Computed values

[r²SCAN] corundum-type iridium(III) oxide: unit cell volume (hexagonal axes) = 329.7 Å³, number of atoms in the cell = 30
[HSE] SrCuSn (P63/mmc): unit cell volume = 166.3 Å³, number of formula units Z = 2
[HSE] Sc4AsS4 (C2/m): unit cell volume = 365.4 Å³, number of formula units Z = 2
[r²SCAN] CdO (Fm-3m): unit cell volume = 105.4 Å³, number of formula units Z = 4, volume per atom = 13.17 Å³
[MACE-MPA-0 (machine-learned potential)] Na2MgSi2O6 (R-3): unit cell volume (hexagonal axes, Z = 3) = 410.9 Å³, volume per atom = 12.45 Å³
[r2SCAN+U] LiMnF4 (P1): unit cell volume = 265.7 Å³, number of formula units Z = 3
[rev-vdW-DF2] Pb3BiAuS5 (Cm): unit cell volume (Z = 2) = 504.8 Å³
[PET-OMAD-S (machine-learned potential)] wurtzite gallium phosphide: unit cell volume = 80.43 Å³, number of formula units Z = 2